Computed values

[r2SCAN+U] Sr10Fe10O27 (Pmm2): E_f = -2.31 eV atom⁻¹
[GAM] Ti₄CdAg (No. 59): E_f = 0.03 eV atom⁻¹
[DFT (PBEsol)] Ca₂CoO₃ (No. 71): E_f = -2.35 eV atom⁻¹
[r2SCAN meta-GGA] hexagonal MnPtGa (No. 194): E_f = -0.66 eV atom⁻¹